DFT results

When Ir19La5P12 [No. 189] is calculated with r2SCAN meta-GGA, the volume of the conventional unit cell (36 atoms) is 569.5 Å³.
When Ga4P3As [P-43m] is calculated with GFN1-xTB (tight binding), the volume of the conventional unit cell is 182.6 Å³ and the number of formula units Z is 1.
When Sc3UCo6Ge2 [P3m1] is calculated with SevenNet-0 (machine-learned potential), the volume of the conventional unit cell is 173.2 Å³ and the number of atoms in the cell is 12.
When CdPd2Ba [No. 59] is calculated with DFT (PBEsol), the volume of the conventional unit cell is 196.9 Å³, the number of atoms in the cell is 8 and the volume per atom is 24.61 Å³.